Simulation summary

compound, symmetry, method, remark, result
"amorphous As–Te–S (35 at.% As, 53 at.% Te and 12 at.% S)", -, r2SCAN+rVV10, a learned potential made the glass, S_vib at T = 300 K 5.45 k_B per atom; phonon zero-point energy 23.0 meV atom⁻¹
Y2Pt3AgGe4, "P-4m2, No. 115", r²SCAN, -, energy above hull (E_hull) 44 meV atom⁻¹; cohesive energy Ec 5.17 eV atom⁻¹; DOS(EF) 0.43 per eV per atom; unrenormalized Sommerfeld coefficient γ0 10.1 mJ/(mol K²); ρ_calc 10.3 g/cm³; DFT+SOC formation energy -0.795 eV atom⁻¹